| formula | symmetry | case | functional | remark | result |
|---|---|---|---|---|---|
| Ag2F5Y | Pnma | - | r2SCAN shifted to the HSE06 gap | - | RI (long-wavelength limit) 1.66; high-frequency dielectric constant 2.75; optical constant n at 589 nm 1.68; optical birefringence (λ → ∞) 0.006; birefringence value (Δn) at λ = 589 nm 0.007; reciprocal dispersive power 54 |
| AlBaLaO4 | P21/m | - | r2SCAN | - | Al–O nearest-neighbor distance 1.76 angstrom; La–O nearest-neighbor distance 2.40 angstrom; Ba–O nearest-neighbor distance 2.63 angstrom |
| BaS3Si | C2/c | - | r2SCAN+rVV10 | - | electron effective mass mn* (density of states) 2.1 mₑ; electron effective density of states (Nc) at 300 K 7.7e+19 cm^-3; splitting between the lowest and second-lowest conduction bands 0.28 eV; hole mass 1.7 mₑ; hole DOS effective mass 2.6 mₑ; effective density of states at the valence band edge at 300 K 1.1e+20 cm^-3 |
| LaSb(100) [Fm-3m]/CoSi2(111) [Fm-3m] interface | - | - | r2SCAN+rVV10 | - | work of separation (WoS) 1.52 J m⁻²; closest atomic contact across the interface 2.74 angstrom; Φ(LaSb) − Φ(CoSi2) -1.45 eV |
| Cs2S6Sb2Sn | P-3 | - | r2SCAN+rVV10 | - | ΔHf -0.81 eV per atom |
| B2CrF8 | C2/c | at T = 300 K | r2SCAN+U | - | lattice contribution to the thermal conductivity parallel to a 0.92 W/mK; phonon thermal conductivity along b 0.58 W/mK |
| strontium trisulfide | Aea2 | - | r2SCAN + SOC | - | undoped Seebeck coefficient at 900 K in the density-of-states scattering model 622 μV/K |
| CuGaY | C2/m | - | r2SCAN | - | single-crystal elastic constant C44 46.7 GPa; single-crystal elastic constant C55 46.0 GPa; single-crystal elastic constant C66 61.2 GPa; single-crystal elastic constant C15 -0.6 GPa; single-crystal elastic constant C25 18.1 GPa; single-crystal elastic constant C35 1.9 GPa |
| CeP2Pd2 | I4/mmm | - | r2SCAN | - | Ce 5d contribution to N(EF) in states per eV per Ce atom 0.30; Ce 4f contribution to N(EF) in states per eV per Ce atom 0.57; Pd 4d contribution to N(EF) in states per eV per Pd atom 0.16; P 3p contribution to N(EF) in states per eV per P atom 0.18 |
| Sr6MgRu2O12 | C2/m | at 600 K | r2SCAN | - | wavenumber below which modes carry 50% of the heat in a polycrystal with 100 nm grains 65 cm^-1; wavenumber below which modes carry 90% of the heat in a polycrystal with 100 nm grains 433 cm^-1 |
| I4MgMn | C2/m | - | r2SCAN+U+rVV10 shifted to the HSE06 gap | - | refractive index at 589 nm normal to the bc plane 2.15; c-axis refractive index at 589 nm 2.20; refractive index along the b axis at 589 nm 2.20 |
| post-titanite CaGe2O5 | - | F dopant on an O site (F_O), 4f site at (0, 0.5, 0.29) | r2SCAN with HSE06 band edges | further charges may be stable | unpaired-spin count for q = +1 0.00; unpaired-spin count for q = 0 1 |